Compound; Space group; System; Method; Result
LaMgCu2; Pmmn; -; r2SCAN meta-GGA; "convex hull distance ΔE_hull 47 meV/atom; energy of cohesion 3.49 eV atom⁻¹; total DOS at the Fermi energy 0.74 per eV per atom; bare linear specific-heat coefficient γ_b 7.00 mJ/(mol K²); ρ 5.79 g/cc"
AgRuRh₂Co₂; No. 25; 1:1 superlattice; PBEsol+DMFT; linear specific heat coefficient γ 47.592 mJ/(mol K²)